1. Pt₃Sn/Ru(0001) slab strained by +1% and held at 150 °C: RPBE adsorption energies and vibrations in a desorption rate by detailed balance desorption temperature 172 K